Calculated properties

SrPt4Ga2Al (#166) | r2SCAN meta-GGA | formation energy relative to the convex hull: 117 meV/atom | cohesive energy: 5.09 eV/atom | DOS at EF: 0.41 per eV per atom | bare linear specific-heat coefficient γb: 7.68 mJ/(mol K²) | ρ_calc: 11.79 g cm⁻³ | energy of formation including the spin-orbit interaction: -0.835 eV/atom
La3Au7Ge4 (#12) | r2SCAN meta-GGA | formation energy relative to the convex hull: 30 meV/atom | cohesive energy: 4.32 eV/atom | DOS at EF: 0.35 per eV per atom | bare linear specific-heat coefficient γb: 11.8 mJ/(mol K²) | ρ_calc: 11.79 g cm⁻³ | energy of formation including the spin-orbit interaction: -0.673 eV/atom
SrPtP (P-6m2) | r2SCAN meta-GGA | formation energy relative to the convex hull: 16 meV/atom | cohesive energy: 4.87 eV/atom | DOS at EF: 0.39 per eV per atom | bare linear specific-heat coefficient γb: 2.73 mJ/(mol K²) | ρ_calc: 7.89 g cm⁻³ | energy of formation including the spin-orbit interaction: -1.226 eV/atom
CaMnC (#129) | r2SCAN+rVV10 | formation energy relative to the convex hull: 44 meV/atom | cohesive energy: 4.58 eV/atom | DOS at EF: 0.25 per eV per atom | bare linear specific-heat coefficient γb: 1.77 mJ/(mol K²) | ρ_calc: 3.66 g cm⁻³
Ti3AuCN (#164) | r2SCAN meta-GGA | formation energy relative to the convex hull: 46 meV/atom | cohesive energy: 6.14 eV/atom | DOS at EF: 0.28 per eV per atom | bare linear specific-heat coefficient γb: 4.02 mJ/(mol K²) | ρ_calc: 8.21 g cm⁻³ | energy of formation including the spin-orbit interaction: -1.166 eV/atom
Ca5V3O12(O2) (P63/m) | r2SCAN meta-GGA | formation energy relative to the convex hull: 0.0 meV/atom | cohesive energy: 5.82 eV/atom | DOS at EF: 0.05 per eV per atom | bare linear specific-heat coefficient γb: 2.6 mJ/(mol K²) | ρ_calc: 3.29 g cm⁻³
Y2Mg2Cu15 (#166) | r2SCAN meta-GGA | formation energy relative to the convex hull: 45 meV/atom | cohesive energy: 3.81 eV/atom | DOS at EF: 0.52 per eV per atom | bare linear specific-heat coefficient γb: 23.2 mJ/(mol K²) | ρ_calc: 7.35 g cm⁻³
IrGe2 (Cmce) | r2SCAN meta-GGA | formation energy relative to the convex hull: 42 meV/atom | cohesive energy: 5.19 eV/atom | DOS at EF: 0.34 per eV per atom | bare linear specific-heat coefficient γb: 2.37 mJ/(mol K²) | ρ_calc: 11.37 g cm⁻³ | energy of formation including the spin-orbit interaction: -0.211 eV/atom